Crystal	Space group	Method	Remark	Result
Bi2 Br1 Se4 Tm1	#123	HSE	-	volume of the unit cell 239.2 Å³; number of formula units Z 1
Br6 Sn1 Zr1	#12	r2SCAN+D3(BJ)	-	unit cell volume (16 atoms) 527.7 Å³
Mg1 Nb1 O3	#221	GGA-PBEsol	-	unit-cell volume (Z = 1) 61.93 Å³
Ag1 Al1 S2	#156	HSEsol	-	unit cell volume (Z = 1) 71.40 Å³
Mn1 Pb4	#229	LDA	-	unit cell volume (10 atoms) 272.6 Å³
Cd3 S2 Se3 Zn2	#8	GGA-PBEsol	-	volume of the unit cell 486.2 Å³; number of formula units Z 2
Mo4 Ta1 Zr1	#65	EAM (force field)	-	cell volume V 201.2 Å³; number of formula units Z 2; volume per atom 16.76 Å³
Ga1 Ge1 Sb1 Te4	#119	GGA-PBE	-	unit-cell volume (Z = 2) 430.1 Å³
F5 K2 Na1 Nb1 O1	#107	r²SCAN	-	cell volume (20 atoms) 307.2 Å³
Br6 Cd1 Ta2	#12	rev-vdW-DF2	-	unit cell volume 462.5 Å³; number of atoms in the cell 18; volume per atom 25.69 Å³
Nb5Te4	I4/m	HSE	-	cell volume V 388.0 Å³; number of atoms in the cell 18
MgSnP2O8	C2/m	r²SCAN	-	unit cell volume 273.3 Å³; number of atoms in the cell 24; volume per atom 11.39 Å³
Ta₆Co₁₆Si₇ G phase	-	GGA-PBE	-	unit cell volume (116 atoms) 1390 Å³; volume per atom 11.98 Å³
Br1 N1 O1	#62	rVV10	-	unit cell volume (Z = 4) 239.0 Å³
As3 La3 Sb2 Ta1	#193	r²SCAN	-	unit-cell volume 468.4 Å³; number of formula units Z 2; volume per atom 26.02 Å³
chalcopyrite AgGaSe₂	-	GGA-PBE	-	unit cell volume (Z = 4) 412.3 Å³; volume per atom 25.77 Å³
PtSi64	R-3m	r²SCAN	-	volume of the unit cell (hexagonal axes) 3914 Å³; number of atoms in the cell 195
Cr1 Hf2 N3	#71	HSE	-	unit cell volume 131.6 Å³; number of formula units Z 2
Br2 Cl1 La2 N1	#72	r²SCAN	-	unit-cell volume 628.8 Å³; number of formula units Z 4; volume per atom 26.20 Å³
P3 Sc2 Tl1	#187	optB88-vdW	-	unit cell volume (6 atoms) 126.6 Å³
Ge1 Si1 Ta1	#15	GGA-PBEsol	-	cell volume V (Z = 4) 181.7 Å³
La2 Sb1 Te1	#160	GGA-PBEsol	-	volume of the conventional unit cell (hexagonal axes, 12 atoms) 402.5 Å³
Cl1 H3 Si1	#36	r2SCAN+D4	-	volume of the unit cell 321.4 Å³; number of atoms in the cell 20; volume per atom 16.07 Å³
Ag1 Sr6 Zn2	#12	r²SCAN	-	unit cell volume (Z = 8) 2806 Å³
Co2 Ir1	#156	PET-OMat-S (machine-learned potential)	-	unit cell volume 74.27 Å³; number of formula units Z 2
Cl6 K1 Li1 W1	#216	GGA-PBEsol	-	cell volume 866.4 Å³; number of formula units Z 4
Br1 C2 Cs1 N2 Pd1	#139	LDA	doubtful: it relaxed to a cell whose proportions differ from the given one's by over 8%	cell volume 644.9 Å³; number of formula units Z 4; volume per atom 23.03 Å³
Cu1 Mo1 Ti2	#225	LDA	-	unit cell volume (Z = 4) 225.7 Å³
Ta5VSb2	P-4m2	r²SCAN	-	volume of the conventional unit cell 142.2 Å³; number of formula units Z 1
Pd1 Pt1 Te2	#160	r2SCAN+rVV10	-	unit cell volume (hexagonal axes) 273.6 Å³; number of formula units Z 3
Cr4 Ga1 Se8	#216	GGA-PBEsol	-	volume of the unit cell (Z = 4) 938.5 Å³
Al1 As4 Ga5 Sb2	#1	GGA-PBE	-	unit cell volume (Z = 1) 308.3 Å³; volume per atom 25.69 Å³